DFT (r2SCAN) run on CeCm2O6 in P-3m1, No. 164 finished: formation energy with spin-orbit coupling = -3.290 eV/atom, states at Fermi level with spin-orbit coupling = 0.39 per eV per atom
DFT (r2SCAN) run on Na5CmO5 in C2/m, No. 12 finished: formation energy with spin-orbit coupling = -1.957 eV/atom, states at Fermi level with spin-orbit coupling = 0.22 per eV per atom